Computed values

With r2SCAN+rVV10 with HSE06 band edges, we obtain for P4mm BaTiO3(110) on Pna21 BiInO3(100) a VBM of BaTiO$_3$ relative to BiInO$_3$ of -0.425 eV and a CBM of BaTiO$_3$ relative to BiInO$_3$ of -0.979 eV.